Simulation summary

LaY2P3 [C2/m] by r²SCAN+rVV10 => mass per unit volume 4.65 g/cm3, E_compound − E_competing phases 20 meV atom⁻¹, E_coh 5.77 eV atom⁻¹, total DOS at the Fermi energy 0.06 per eV per atom